crystal & symmetry & method & remark & result \\
\hline
orthorhombic HgBiAs & Pmn2$_{1}$ & r2SCAN+rVV10 & - & volume of the conventional unit cell (Z = 2) 162.2 Å³; volume per atom 27.04 Å³ \\
triclinic Y$_{6}$CrGe$_{2}$S$_{14}$ & P1 & r2SCAN meta-GGA & - & volume of the conventional unit cell 486.4 Å³; number of formula units Z 1 \\
alpha-quartz SiO2 & P3221 & non-SCC DFTB (tight binding) & - & volume of the unit cell (Z = 3) 110.7 Å³ \\
hexagonal NaVCl$_{3}$ & P6$_{3}$/mmc & MACE-MPA-0 (machine-learned potential) & not the ground state & conventional cell volume 242.7 Å³; number of formula units Z 2; volume per atom 24.27 Å³ \\
tetragonal BaCaLa$_{2}$O$_{2}$F$_{6}$ & P4mm & r2SCAN meta-GGA & - & cell volume 195.7 Å³; number of formula units Z 1; volume per atom 16.31 Å³ \\
rhombohedral RbTaCl$_{6}$ & R-3m & r2SCAN meta-GGA & doubtful: two programs disagree under PBEsol & unit cell volume (hexagonal axes, 24 atoms) 699.4 Å³ \\
Co2Zn2B & P4/mbm & r2SCAN meta-GGA & - & conventional cell volume 110.2 Å³; number of formula units Z 2 \\
V2TaNbO8 & Imm2 & DFT (PBE) & - & unit-cell volume 268.5 Å³; number of formula units Z 2 \\
zinc-blende cobalt monoxide & - & r2SCAN+U & - & unit-cell volume 94.88 Å³; number of atoms in the cell 8 \\
Ge2Al2Te5 & P-3m1 & DFT-LDA & - & unit cell volume (9 atoms) 232.0 Å³; volume per atom 25.77 Å³ \\
IrPtCu & P3m1 & PET-OMat-S (machine-learned potential) & - & volume of the unit cell 42.39 Å³; number of atoms in the cell 3 \\
cubic LiAg$_{3}$O$_{2}$ & Pn-3m & r2SCAN meta-GGA & - & unit cell volume (Z = 2) 173.2 Å³ \\
Mn3TiO8 & P63mc & r2SCAN+U & - & conventional cell volume 250.1 Å³; number of atoms in the cell 24 \\
trigonal Fe$_{2}$Al$_{4}$O$_{9}$ & P-3c1 & HSE06 hybrid DFT & - & volume of the unit cell (30 atoms) 270.6 Å³ \\
211 MAX phase Zr$_{2}$AlC & - & SevenNet-0 (machine-learned potential) & - & unit-cell volume 140.7 Å³; number of formula units Z 2 \\
monoclinic Cu$_{2}$Sb$_{2}$Se$_{3}$ & P2$_{1}$/m & r2SCAN+rVV10 & - & cell volume V 344.7 Å³; number of atoms in the cell 14; volume per atom 24.62 Å³ \\
Ag2CdSiSe3Te & Cm & vdW-DF-cx & - & cell volume V 415.0 Å³; number of atoms in the cell 16 \\
cubic Mn$_{3}$Sn & Fm-3m & DFT (PBEsol) & not the ground state & unit cell volume 218.6 Å³; number of formula units Z 4 \\
rhombohedral SrHg & R-3m & SevenNet-l3i5 (machine-learned potential) & - & conventional cell volume (hexagonal axes, 6 atoms) 195.3 Å³ \\
rhombohedral CSi$_{9}$ & R3m & DFT (PBE) & - & conventional cell volume (hexagonal axes, Z = 3) 554.1 Å³ \\
trigonal AgScO$_{2}$ & P3m1 & DFT (PBEsol) & - & unit cell volume (Z = 1) 59.79 Å³; volume per atom 14.95 Å³ \\
cubic Au$_{2}$In & Fd-3m & MS-PBEl & - & unit cell volume 474.8 Å³; number of atoms in the cell 24; volume per atom 19.78 Å³ \\
orthorhombic Fr$_{2}$MgSe$_{2}$ & Ibam & MS-PBEl & - & unit-cell volume 818.8 Å³; number of atoms in the cell 20; volume per atom 40.94 Å³ \\
Rh & Fm-3m & SevenNet-0 (machine-learned potential) & - & cell volume V 57.02 Å³; number of atoms in the cell 4 \\